| compound | symmetry | method | K0 [GPa] |
|---|---|---|---|
| Cd1 F4 H2 | #70 | r2SCAN+rVV10 | 77 |